Calculated properties

Ru3Pd (Pm-3m)
functional: DFT (r2SCAN)
volume of the unit cell (4 atoms): 55.20 Å³

Cu2GePbP4 (I-4)
functional: DFT-PBEsol
volume of the unit cell: 322.3 Å³
number of formula units Z: 2

RuCoNiGe6 (P3m1)
functional: PET-MAD-S 1.6 (machine-learned potential)
volume of the unit cell (Z = 1): 139.0 Å³

FeNiP4 (P21)
functional: r²SCAN+rVV10
volume of the unit cell: 157.2 Å³
number of formula units Z: 2
volume per atom: 13.10 Å³

In2Al2PAs3 (P-4m2)
functional: rev-vdW-DF2
volume of the unit cell (8 atoms): 205.3 Å³

LiGaI4 (lithium tetraiodogallate) (I-4)
functional: DFT (r2SCAN)
volume of the unit cell (Z = 2): 494.8 Å³
volume per atom: 41.23 Å³

Ag2CuPTeSe3 (Pmn21)
functional: DFT (r2SCAN)
volume of the unit cell (Z = 2): 386.1 Å³

Li2NH (dilithium imide) (Pnma)
functional: DFT (r2SCAN)
volume of the unit cell: 127.7 Å³
number of atoms in the cell: 16
volume per atom: 7.980 Å³